First-principles data

Zn4SeS3 (space group P-43m)
functional: r2SCAN+rVV10
elongation of the equilibrium crystal shape: 1
particle flatness (Wulff model): 1
dominant facet family's share of the equilibrium crystal shape (ECS) area: 99 %
Wulff-shape surface energy Σγ_hkl A_hkl/ΣA_hkl: 0.65 J/m²
nanoparticle formation energy (size 5 nm): -0.823 eV/atom
equilibrium crystal shape (ECS) sphericity Ψ: 0.907

Ca2Bi (space group I4/mmm)
functional: r2SCAN+rVV10
elongation of the equilibrium crystal shape: 1
particle flatness (Wulff model): 1.1
dominant facet family's share of the equilibrium crystal shape (ECS) area: 30 %
Wulff-shape surface energy Σγ_hkl A_hkl/ΣA_hkl: 0.69 J/m²
nanoparticle formation energy (size 5 nm): -0.757 eV/atom
equilibrium crystal shape (ECS) sphericity Ψ: 0.93

Hf3Zn3N (space group Fd-3m)
functional: r2SCAN+rVV10
elongation of the equilibrium crystal shape: 1
particle flatness (Wulff model): 1
Wulff-shape surface energy Σγ_hkl A_hkl/ΣA_hkl: 2.27 J/m²
nanoparticle formation energy (size 5 nm): -0.566 eV/atom
equilibrium crystal shape (ECS) sphericity Ψ: 0.98

LiCuIn2Te4 (space group I-4)
functional: r2SCAN+rVV10
elongation of the equilibrium crystal shape: 1.15
particle flatness (Wulff model): 1
dominant facet family's share of the equilibrium crystal shape (ECS) area: 47 %
Wulff-shape surface energy Σγ_hkl A_hkl/ΣA_hkl: 0.47 J/m²
nanoparticle formation energy (size 5 nm): -0.415 eV/atom
equilibrium crystal shape (ECS) sphericity Ψ: 0.93